F6IrSc (R-3), hole transport
functional: r²SCAN + spin-orbit coupling
remark: The holes are so heavy that they may hop rather than move in bands, which the calculation assumes
thermopower at 600 K for a doping level of 1e+18 cm⁻³: 823 μV/K
thermopower at 600 K for a doping level of 1e+19 cm⁻³: 624 μV/K
thermopower at 600 K for a doping level of 1e+20 cm⁻³: 426 μV/K
thermopower at 600 K for a doping level of 1e+21 cm⁻³: 228 μV/K

Ag3CsS2 (C2/m), hole transport
functional: HSE06 + spin-orbit coupling
thermopower at 600 K for a doping level of 1e+18 cm⁻³: 663 μV/K
thermopower at 600 K for a doping level of 1e+19 cm⁻³: 465 μV/K
thermopower at 600 K for a doping level of 1e+20 cm⁻³: 269 μV/K
thermopower at 600 K for a doping level of 1e+21 cm⁻³: 97 μV/K

ordered InSb0.5P0.5 (I-42d), electron carriers
functional: HSE06 + spin-orbit coupling
thermopower at 600 K for a doping level of 1e+18 cm⁻³: -220 μV/K
thermopower at 600 K for a doping level of 1e+19 cm⁻³: -83 μV/K

Al2MgSeTe3 (P1), hole transport
functional: r²SCAN + spin-orbit coupling
thermopower at 600 K for a doping level of 1e+18 cm⁻³: 678 μV/K
thermopower at 600 K for a doping level of 1e+19 cm⁻³: 480 μV/K
thermopower at 600 K for a doping level of 1e+20 cm⁻³: 292 μV/K
thermopower at 600 K for a doping level of 1e+21 cm⁻³: 132 μV/K

Ba3N4O9Si6 (P3), electron carriers
functional: HSE06 + spin-orbit coupling
thermopower at 600 K for a doping level of 1e+18 cm⁻³: -478 μV/K
thermopower at 600 K for a doping level of 1e+19 cm⁻³: -283 μV/K
thermopower at 600 K for a doping level of 1e+20 cm⁻³: -112 μV/K

HfPN3 (C2/c), holes
functional: r²SCAN + spin-orbit coupling
thermopower at 600 K for a doping level of 1e+18 cm⁻³: 661 μV/K
thermopower at 600 K for a doping level of 1e+19 cm⁻³: 463 μV/K
thermopower at 600 K for a doping level of 1e+20 cm⁻³: 270 μV/K
thermopower at 600 K for a doping level of 1e+21 cm⁻³: 114 μV/K

CaO6Sr2W (P2_1/c), electron carriers
functional: r²SCAN + spin-orbit coupling
thermopower at 600 K for a doping level of 1e+18 cm⁻³: -704 μV/K
thermopower at 600 K for a doping level of 1e+19 cm⁻³: -507 μV/K
thermopower at 600 K for a doping level of 1e+20 cm⁻³: -315 μV/K
thermopower at 600 K for a doping level of 1e+21 cm⁻³: -149 μV/K

elpasolite BiF6NaRb2, hole transport
functional: HSE06 + spin-orbit coupling
remark: The holes are so heavy that they may hop rather than move in bands, which the calculation assumes
thermopower at 600 K for a doping level of 1e+18 cm⁻³: 831 μV/K
thermopower at 600 K for a doping level of 1e+19 cm⁻³: 632 μV/K
thermopower at 600 K for a doping level of 1e+20 cm⁻³: 434 μV/K
thermopower at 600 K for a doping level of 1e+21 cm⁻³: 231 μV/K

BaUSi2O8 (Cmcm), holes
functional: HSE06 + spin-orbit coupling
remark: The holes are so heavy that they may hop rather than move in bands, which the calculation assumes
thermopower at 600 K for a doping level of 1e+18 cm⁻³: 789 μV/K
thermopower at 600 K for a doping level of 1e+19 cm⁻³: 591 μV/K
thermopower at 600 K for a doping level of 1e+20 cm⁻³: 392 μV/K
thermopower at 600 K for a doping level of 1e+21 cm⁻³: 192 μV/K

ZrSiSe (P4/nmm), electrons
functional: r²SCAN + spin-orbit coupling
remark: The undoped crystal's own electrons and holes change the coefficient by 10 μV/K or more up to 10²⁰ per cm³ at 300 K, up to 10²¹ at 600 K and up to 10²¹ at 900 K, and the second set's often at heavier doping and lower temperature too. Those values, of which some even have their sign reversed, hang on the overlap, and on giving electrons and holes the same relaxation time. r2SCAN can close a real gap. HSE06 gives these bands no gap
thermopower at 600 K for a doping level of 1e+18 cm⁻³: 12 μV/K
thermopower at 600 K for a doping level of 1e+19 cm⁻³: 10 μV/K
thermopower at 600 K for a doping level of 1e+21 cm⁻³: -60 μV/K

BaCaMgBi2 (Cmc21), holes
functional: HSE06 + spin-orbit coupling
thermopower at 600 K for a doping level of 1e+19 cm⁻³: 151 μV/K
thermopower at 600 K for a doping level of 1e+20 cm⁻³: 89 μV/K

Bi2Pd3S2 (C2/m), electron carriers
functional: HSE06 + spin-orbit coupling
thermopower at 600 K for a doping level of 1e+18 cm⁻³: -9 μV/K
thermopower at 600 K for a doping level of 1e+19 cm⁻³: -9 μV/K
thermopower at 600 K for a doping level of 1e+20 cm⁻³: -9 μV/K
thermopower at 600 K for a doping level of 1e+21 cm⁻³: -5 μV/K